{"formula": "Al3 Au1 Co2", "sg": "P4/mmm", "xc": "r2SCAN", "ε2^inter(0.5 eV)": 22, "ε2^inter(0.75 eV)": 16, "ε2^inter(1 eV)": 16, "ε2^inter(1.25 eV)": 9.8, "ε2^inter(1.5 eV)": 9.3, "ε2^inter(2 eV)": 11}
{"formula": "rhodium(III) oxide(II)", "case": "conduction electrons", "xc": "r2SCAN + SOC", "remark": "The undoped crystal's own electrons and holes change the coefficient by 10 μV/K or more up to 10¹⁹ per cm³ at 900 K, and the second set's often at heavier doping and lower temperature too. Those values hang on the gap, and on giving electrons and holes the same relaxation time. r2SCAN usually makes a gap too narrow. HSE06 gives these bands a gap of 2.53 eV", "thermopower at 900 K for a doping level of 1e+18 cm⁻³ [uV/K]": -430, "thermopower at 900 K for a doping level of 1e+19 cm⁻³ [uV/K]": -552, "thermopower at 900 K for a doping level of 1e+20 cm⁻³ [uV/K]": -382, "thermopower at 900 K for a doping level of 1e+21 cm⁻³ [uV/K]": -196}
{"formula": "Na1 O6 Si1 Sr1 Ta1", "sg": "F-43m", "xc": "r2SCAN", "self-trapped hole (STH) binding energy [eV]": 0.32, "self-trapped hole level depth [eV]": 1.14}
{"formula": "In4Al3NAs6", "sg": "R3m", "xc": "PBEsol+D3(BJ)", "computed energy band gap [eV]": 0.00}
{"formula": "In2TeO6", "sg": "Pnnm", "case": "at 600 K", "xc": "r2SCAN", "lattice component of thermal conductivity (κl) [W m-1 K-1]": 5.6, "isotope-pure lattice thermal conductivity (LTC) [W m-1 K-1]": 5.6, "phonon thermal conductivity for a grain size of 100 nm [W m-1 K-1]": 3.9, "lattice thermal diffusivity αL [mm²/s]": 2.0, "constant-volume volumetric heat capacity ρc_v [MJ/(m³ K)]": 2.85, "heat-capacity-weighted anharmonic phonon linewidth as a percentage of frequency": 3.2}
{"formula": "Cu1 Rh1 Sc1 Si2", "sg": "I-4m2", "xc": "r2SCAN", "unscreened Drude plasma frequency ħω_p [eV]": 4.87, "minimum unscreened plasma energy over polarizations [eV]": 4.18, "lowest plasmon energy [eV]": 17.40, "plasmonic figure of merit −ε′/ε″ at 633 nm": 0.01, "solar absorptance of an opaque sample [%]": 41, "light transmittance τv of a 10 nm layer [%]": 33}
{"formula": "Ba2 F6 Pd1", "sg": "Cmce", "xc": "r2SCAN", "phonon free energy at 50 K [meV per atom]": 39, "phonon free energy at 100 K [meV per atom]": 35, "phonon free energy at 200 K [meV per atom]": 17, "phonon free energy at 298 K [meV per atom]": -11, "phonon free energy at 600 K [meV per atom]": -137, "phonon free energy at 1000 K [meV per atom]": -362}
{"formula": "Cu2 Fe2 O5 Se2 Sr3", "sg": "I4/mmm", "xc": "r2SCAN shifted to the HSE06 gap", "ordinary index no at 589 nm (E ⊥ c)": 2.59, "RI at 589 nm (along c)": 2.63}